Simulation summary

LaAu2ZnSi in I-4m2
functional: DFT (r2SCAN)
cell volume (Z = 2): 203.5 Å³

RbAuF2 in R-3m
functional: DFT (r2SCAN)
cell volume (hexagonal axes, Z = 3): 310.0 Å³

BaAuCu in P-6m2
functional: DFT (LDA)
cell volume (Z = 1): 73.36 Å³

Zr3N4 in I-43d
functional: DFT (PBE)
cell volume: 449.5 Å³
number of atoms in the cell: 28

K2NaH2F in Cmcm
functional: r2SCAN+D4
cell volume: 436.0 Å³
number of formula units Z: 4

CdHfO3 in R32
functional: MACE-MPA-0+D3(BJ) (machine-learned potential)
cell volume (hexagonal axes): 397.6 Å³
number of formula units Z: 6

RbLiS in P4/nmm
functional: DFT (PBEsol)
cell volume (Z = 2): 138.2 Å³

TiCu3S4 in P-43m
functional: DFT (PBEsol)
cell volume: 154.8 Å³
number of atoms in the cell: 8

BaPdS2 in I4_1/amd
functional: r2SCAN+rVV10
cell volume: 732.8 Å³
number of formula units Z: 8

LiMgAl4 in F-43m
functional: DFT (PBEsol)
cell volume (24 atoms): 441.9 Å³
volume per atom: 18.41 Å³

Cs2Hg2Br2I3Cl in Pm
functional: hybrid DFT (HSE06)
remark: doubtful: it relaxed to a cell whose proportions differ from the given one's by over 8%
cell volume: 488.2 Å³
number of atoms in the cell: 10
volume per atom: 48.82 Å³

CaF2-type PtAl2
functional: EAM (force field)
cell volume (Z = 4): 202.7 Å³

Cr2MnGeN in Pmm2
functional: DFT (r2SCAN)
cell volume: 63.85 Å³
number of atoms in the cell: 5

Co3Ga2Al in P4/mmm
functional: DFT (PBEsol)
cell volume (Z = 1): 68.28 Å³

TiAl2 in Cmmm
functional: EAM (force field)
cell volume (Z = 4): 205.5 Å³

Np2Rh2Zn in P4/mbm
functional: PET-OMat-S (machine-learned potential)
cell volume: 198.8 Å³
number of formula units Z: 2